DFT results

CsMnP4O12 [P21] / r2SCAN+U / formation energy from the elements -2.41 eV/atom
hexagonal indium nitride [No. 194] / MACE-MPA-0 (machine-learned potential) / formation energy from the elements 0.41 eV/atom; vs measured: InN (P63mc): formation enthalpy -4.2 kcal/mol (298 K)
hexagonal Hf8W4C11 [No. 194], no spin / DFT-r2SCAN / formation energy from the elements -0.68 eV/atom
triclinic PbMg8Hg3S12 [No. 1] / r2SCANh / formation energy from the elements -1.20 eV/atom